Simulation summary

We ran rev-vdW-DF2 on molybdenum dioxide in Fm-3m and found that its cell volume V is 119.9 Å³, its number of atoms in the cell is 12 and its volume per atom is 9.994 Å³. When WMo in Ama2 is calculated with GGA-PBEsol, the cell volume is 251.9 Å³ and the number of formula units Z is 8. When Hf2V5Ni3 in Pmma is calculated with r²SCAN, the volume of the conventional unit cell is 562.0 Å³ and the number of formula units Z is 4. We ran PET-OMat-S (machine-learned potential) on SrBaMg4Sb4 in P2/m and found that its cell volume (10 atoms) is 320.2 Å³.